DFT results

compound & symmetry & functional & critical temperature within the anisotropic Migdal–Eliashberg formalism [K] & observed \\
\hline
NaBi2 & Cmmm, orthorhombic & anisotropic Eliashberg theory in PBEsol & 3.3 & - \\
delta-TiN & - & anisotropic Eliashberg theory in PBEsol & 9.1 & superconducting temperature 4.86 K \\